DFT results

When BaCaCdSb2 (space group Cmc21, no. 36) is calculated with GGA-PBEsol, the unit cell volume (Z = 4) is 639.0 Å³.